Calculated properties

Task: estimate the the RPA on the bulk modulus (on r²SCAN's orbitals) result for La₂Ge₂Si (#12).
Answer: bulk modulus by the RPA 76.6 GPa

Q: What does the RPA on the bulk modulus (on r²SCAN's orbitals) give for AgZnInTe₃ (#8)?
A: The bulk modulus by the RPA is 46 GPa.